NdSF [P4/nmm] / r²SCAN with spin–orbit coupling / ratio of electrical conductivity to relaxation time at 900 K without doping: 0.00035 ×10¹⁸ per Ω m s